r²SCAN run on CoB (Pnma) finished: cell volume V (8 atoms) = 60.40 Å³